According to r²SCAN, AlSiCN in Pca21 has a cell volume V (Z = 12) of 498.2 Å³.